Simulation summary

At the PET-OMat-S (machine-learned potential) level, CaPd₂As₂ in I4/mmm shows a cell volume of 194.7 Å³ and a number of formula units Z of 2.
According to PET-OMAD-S (machine-learned potential), Sc₅InN₆ in P2/m has a unit cell volume of 136.5 Å³ and a number of atoms in the cell of 12.
At the GGA-PBEsol level, Sc₂SeI₄ in I4/mmm shows a unit cell volume (Z = 2) of 398.8 Å³.
According to r2SCAN+rVV10, Au₃InBi in P2₁/c has a volume of the unit cell (Z = 4) of 444.0 Å³.
At the GGA-PBEsol level, Li₂AuGa in F4̄3m shows a unit cell volume of 235.1 Å³ and a number of atoms in the cell of 16.
According to PET-OMat-S (machine-learned potential), Sn₄S₂SeTe in R3m has a volume of the unit cell (hexagonal axes) of 665.2 Å³, a number of formula units Z of 3 and a volume per atom of 27.72 Å³.
According to r²SCAN, BVC₂ in P3m1 has a cell volume of 72.46 Å³ and a number of atoms in the cell of 8.
At the PW91 level, B2 NaCl in Pm-3m shows a volume of the conventional unit cell of 42.18 Å³ and a number of formula units Z of 1.